Q: What does r²SCAN give for Na3ScU2S6 in C2/m?
A: The NN Sc–S separation is 2.65 Å, the NN U–S separation is 2.80 Å and the NN Na–S separation is 2.87 Å.